- B3MoTa in Cmcm: r2SCAN Im ε_inter at ħω = 3 eV 13, Im ε_inter at ħω = 5 eV 12
- AmSI in R-3m: r²SCAN+rVV10 volume 32 A^3/atom